First-principles data

triclinic Bi₂MnCrO₆ [P1] by r2SCAN+U → computed Eg (nonpolar reference) 0.75 eV